With WC, we obtain for Li2TaNbO6 in R3 a conventional cell volume (hexagonal axes, 30 atoms) of 318.2 Å³.

With r²SCAN+rVV10, we obtain for CoPd2PtSe6 in R-3 a cell volume (hexagonal axes, Z = 3) of 572.0 Å³.